DFT results

According to r2SCAN, Al4Pt2Ti [R-3m] (remark: other calculations of this phase find no net moment) has a total spin moment of 0.92 μB/formula unit.

At the rVV10 level, Al3Co3WTa [Pmm2] (remark: another spin order may be lower) shows a total magnetic moment of 1.93 μB per formula unit.

According to PBEsol+SOC, BaSrIrNiO6 [F-43m] (remark: another spin order may be lower) has a net magnetic moment of 4.44 μB per formula unit.

At the r2SCAN level, Co4ScMg [F-43m] shows a total spin moment of 5.63 μB per formula unit.

At the PBE level, Fe2SrSi9 [C2/c] shows a total magnetic moment per formula unit of 0.00 μB.

At the HSE06 level, NiRb2F5 [P4/mmm] shows a net magnetic moment of 0.00 μB/formula unit.

According to r2SCAN, Sc2PdBaO6 [P63/mcm] has a total spin moment of 0.00 μB per formula unit.

At the r2SCAN level, Ga6AgCu6 [Immm] shows a net moment of 0.00 μB/formula unit.

According to r2SCAN, CaCr2In4 [I4/mmm] (remark: not the ground state) has a total magnetic moment of 7.58 μB/formula unit.

According to r2SCAN, CsSi27Sb3 [P-31m] has a magnetic moment per formula unit of 0.00 μB.

According to r2SCAN+rVV10, BaTeO3 [P21/m] has a net magnetic moment of 0.00 μB/formula unit.

According to r2SCAN, PbFe3Te3 [P21/m] has a net magnetic moment of 0.00 μB/formula unit.